Q: What does DFT-r2SCAN give for SrCu2Si2 in I4/mmm?
A: The total spin moment is 0.00 μB per formula unit.

Q: What does r2SCANh give for La6WO12 in R-3?
A: The net moment per formula unit is 0.00 μB.

Q: What does r2SCAN+rVV10 give for AgCd2InS4 in Cm?
A: The total spin moment is 0.00 μB per formula unit.

Q: What does DFT-r2SCAN give for LaDyAl4 in F-43m (remark: 4f moments left out)?
A: The total spin moment is 0.00 μB/formula unit.

Q: What does DFT-r2SCAN give for Fe3Ni2 in Immm?
A: The magnetic moment per formula unit is 10.11 μB.

Task: estimate the DFT (LDA) result for VPtS2Se2 in C2/m (remark: another spin order may be lower).
Answer: net moment per formula unit 1.11 μB

Q: What does PBEsol+SOC give for Co3Pd in Pmmn (remark: another spin order may be lower)?
A: The total magnetic moment is 5.55 μB/formula unit.

Q: What does DFT-r2SCAN give for Ti5WCo4 in P4/mmm?
A: The M_tot per f.u. is 3.03 Bohr magnetons.

Task: estimate the DFT-r2SCAN result for MgCuAs in F-43m.
Answer: magnetic moment 0.00 μB/formula unit

Q: What does DFT-r2SCAN give for Ti4CoNiP2 in Pm?
A: The magnetic moment per formula unit is 0.00 μB.

Task: estimate the r2SCAN+rVV10 result for LaGeO2N in C2/c.
Answer: magnetic moment 0.00 μB/formula unit

Q: What does r2SCAN+rVV10 give for Ca3MgTe4 in I4/mmm?
A: The magnetic moment per formula unit is 0.00 μB.

Q: What does DFT-r2SCAN give for Ag2CrF8 in P-1?
A: The total magnetic moment is 0.00 μB per formula unit.

Q: What does EV93 give for K2MnCl4Br2 in I4/mmm (remark: another spin order may be lower)?
A: The total spin moment per formula unit is 3.00 μB.

Task: estimate the WC result for SrRuFeO6 in P312 (remark: doubtful).
Answer: total spin moment 0.00 μB per formula unit

Q: What does PBEsol+SOC give for CuFe5Se8 in F-43m (remark: doubtful; another spin order may be lower)?
A: The magnetic moment is 2.82 μB per formula unit.

Task: estimate the r2SCAN+rVV10 result for GeTa2O6 in P-1.
Answer: total magnetic moment 0.00 μB/formula unit

Task: estimate the r2SCAN+U result for Mg3FeO4 in C2/m.
Answer: net moment per formula unit 0.00 μB

Q: What does DFT-PBE give for full-Heusler GdPd2Bi?
A: The total spin moment is 0.00 μB/formula unit.

Task: estimate the r2SCAN+U result for Cs2NiGaO4 in I-4.
Answer: net moment per formula unit 0.00 μB

Q: What does DFT-r2SCAN give for AgNiHfO4 in Imma (remark: another spin order may be lower)?
A: The net moment per formula unit is 1.00 μB.

Task: estimate the r2SCAN+rVV10 result for Ta2WVO8 in P3m1 (remark: doubtful: the cells may be in different spin or electronic states, so their differences needn't come from the stated change; another spin order may be lower).
Answer: total spin moment 1.81 μB per formula unit

Q: What does RPBE give for Fe7Co4Ni3 in P4/mmm (remark: another spin order may be lower)?
A: The magnetic moment is 27.99 μB/formula unit.

Task: estimate the r2SCAN+rVV10 result for TlZnRuCl6 in P312.
Answer: total magnetic moment 0.00 μB per formula unit